Calculated properties

| Compound | Space group | Theory | Result |
|---|---|---|---|
| NpCaRa2O6 | No. 12 | r²SCAN+U | nearest-neighbour bond length d(Np–O) 2.07 Å; nearest-neighbour bond length d(Ca–O) 2.32 Å; nearest-neighbour bond length d(Ra–O) 2.88 Å |
| CaP5 | No. 11 | DFT (r2SCAN) | nearest-neighbour P–P distance 2.13 Å; nearest-neighbour bond length d(Ca–P) 2.92 Å |
| PaPdLiTe3 | No. 11 | r²SCAN+rVV10 | nearest-neighbour bond length d(Pd–Te) 2.67 Å; nearest-neighbour bond length d(Li–Te) 2.86 Å; nearest-neighbour bond length d(Pa–Te) 3.07 Å |
| NbMnSr2O6 | No. 62 | r²SCAN+U | nearest-neighbour bond length d(Mn–O) 1.91 Å; nearest-neighbour bond length d(Nb–O) 1.91 Å; nearest-neighbour bond length d(Sr–O) 2.68 Å |
| Sn3SrCs4Br12 | No. 229 | r²SCAN+rVV10 | nearest-neighbour bond length d(Sn–Br) 2.88 Å; nearest-neighbour bond length d(Sr–Br) 2.94 Å; nearest-neighbour bond length d(Cs–Br) 4.12 Å |
| Pd3TiCa2As4 | No. 115 | DFT (r2SCAN) | nearest-neighbour bond length d(Pd–As) 2.48 Å; nearest-neighbour bond length d(Ti–As) 2.57 Å; nearest-neighbour bond length d(Ca–Pd) 3.18 Å |
| Ag2Cr2SnS6 | C2/m | DFT (r2SCAN) | nearest-neighbour bond length d(Ag–S) 2.35 Å; nearest-neighbour bond length d(Cr–S) 2.39 Å; nearest-neighbour bond length d(Sn–S) 2.53 Å |
| CuPtSr6 | No. 163 | DFT (r2SCAN) | nearest-neighbour bond length d(Sr–Pt) 3.00 Å; nearest-neighbour bond length d(Sr–Cu) 3.10 Å |
| AlPtTe4 | No. 12 | r²SCAN+rVV10 | nearest-neighbour bond length d(Pt–Te) 2.70 Å; nearest-neighbour bond length d(Al–Te) 2.76 Å |
| Mn3SeI7 | No. 156 | r²SCAN+U+rVV10 | nearest-neighbour bond length d(Mn–Se) 2.57 Å; nearest-neighbour bond length d(Mn–I) 2.83 Å |
| Zr2AsSe2 | No. 166 | r²SCAN+rVV10 | nearest-neighbour bond length d(Zr–Se) 2.69 Å; nearest-neighbour bond length d(Zr–As) 2.72 Å |
| Ir2MnMg | No. 123 | DFT (r2SCAN) | nearest-neighbour bond length d(Mg–Ir) 2.64 Å; nearest-neighbour bond length d(Mn–Ir) 2.64 Å |